Computed values

Formula	Symmetry	Functional	Remark	Result
tetragonal OsSbTi	P4/nmm, no. 129	r²SCAN+rVV10	-	unit cell volume (6 atoms) 108.7 Å³
hexagonal Al<sub>3</sub>As<sub>3</sub>Mn<sub>6</sub>Ti	P-6m2, no. 187	GGA-PBEsol	-	unit cell volume (13 atoms) 175.8 Å³; volume per atom 13.52 Å³
rhombohedral BIn<sub>4</sub>Sb<sub>5</sub>	R3m, no. 160	GGA-PBE	-	unit cell volume (hexagonal axes, Z = 3) 985.7 Å³
tetragonal BeC<sub>2</sub>N<sub>2</sub>O<sub>2</sub>	P-4m2, no. 115	r²SCAN+rVV10	-	unit cell volume 79.52 Å³; number of formula units Z 1
cubic Au<sub>2</sub>CdPr	Fm-3m, no. 225	MACE-MPA-0 (machine-learned potential)	not the ground state	unit cell volume 372.6 Å³; number of formula units Z 4
Ga2AlPAs2	Imm2	LDA	-	unit cell volume (12 atoms) 258.7 Å³
rhombohedral Cl<sub>3</sub>Cs<sub>2</sub>I<sub>3</sub>Sn	R3m, no. 160	r²SCAN	-	unit cell volume (hexagonal axes) 1099 Å³; number of atoms in the cell 27
cubic CRu<sub>3</sub>Sc	Pm-3m, no. 221	r²SCAN	-	unit cell volume 66.75 Å³; number of atoms in the cell 5
tetragonal B<sub>4</sub>CaCo<sub>2</sub>Os<sub>2</sub>	P-4, no. 81	GGA-PBE	-	unit cell volume (Z = 2) 208.4 Å³
CuGeBi	F-43m	GGA-PBEsol	-	unit cell volume (Z = 4) 254.5 Å³
rhombohedral Ag<sub>3</sub>AuS<sub>2</sub>	R32, no. 155	r²SCAN	-	unit cell volume (hexagonal axes) 427.9 Å³; number of atoms in the cell 18; volume per atom 23.77 Å³
orthorhombic Al<sub>2</sub>Ca<sub>3</sub>Ge<sub>2</sub>	Immm, no. 71	r²SCAN	-	unit cell volume 347.3 Å³; number of atoms in the cell 14
monoclinic HfMn<sub>2</sub>S<sub>8</sub>Zr<sub>2</sub>	C2/m, no. 12	LDA	doubtful	unit cell volume (26 atoms) 471.4 Å³
m-lanthanum niobate	-	GGA-PBEsol	-	unit cell volume (24 atoms) 325.8 Å³
hexagonal CuLiS	P6<sub>3</sub>/mmc, no. 194	PET-OMat-S+D3(BJ) (machine-learned potential)	-	unit cell volume (6 atoms) 81.93 Å³
cubic Mo<sub>3</sub>Rh	Fm-3m, no. 225	GGA-PBEsol	-	unit cell volume 239.9 Å³; number of atoms in the cell 16; volume per atom 14.99 Å³
ZrSbSe	C2/m	r²SCAN+rVV10	-	unit cell volume (12 atoms) 275.2 Å³; volume per atom 22.93 Å³
trigonal PtTiZn	P-3m1, no. 164	GGA-PBEsol	-	unit cell volume 89.84 Å³; number of atoms in the cell 6
In10RhS10	Pbam	r²SCAN+rVV10	-	unit cell volume 1022 Å³; number of atoms in the cell 42
hexagonal BaGa<sub>2</sub>Pd<sub>3</sub>	P6/mmm, no. 191	r²SCAN	-	unit cell volume (6 atoms) 115.6 Å³
monoclinic Bi<sub>3</sub>CuO<sub>6</sub>	P2<sub>1</sub>, no. 4	r²SCAN+U	-	unit cell volume (20 atoms) 303.2 Å³
tetragonal Al<sub>4</sub>MnRh<sub>5</sub>	P4/mmm, no. 123	r²SCAN	-	unit cell volume (10 atoms) 133.9 Å³; volume per atom 13.39 Å³
tetragonal carbon disulfide (CS<sub>2</sub>)	P4<sub>2</sub>/mnm, no. 136	vdW-DF2	-	unit cell volume (Z = 2) 170.1 Å³
hcp Zn	P63/mmc	PET-OMat-S (machine-learned potential)	doubtful: it relaxed to a cell whose proportions differ from the given one's by over 8%	unit cell volume 30.13 Å³; number of atoms in the cell 2